Calculated properties

| crystal | symmetry | system | functional | result |
|---|---|---|---|---|
| NbTi3C4 | I4/mmm, #139 | - | DFT-PBEsol | logarithmically averaged phonon energy ħω_log 44.4 meV; clean-limit London penetration depth 47 nm; superconducting coherence length in the clean limit 789 nm; λ × mean-squared phonon energy 1189 meV² |
| Sc5O6 | C2/m | spin-orbit: if heavy | DFT-r2SCAN | logarithmically averaged phonon energy ħω_log 37.9 meV; clean-limit λL (r2SCAN, SOC-corrected where applicable) 50 nm; ξ_clean (r²SCAN, incl. spin-orbit coupling correction, if any) 1116 nm; electron–phonon coupling constant times mean square phonon energy (r2SCAN, including any spin–orbit correction) 681 meV² |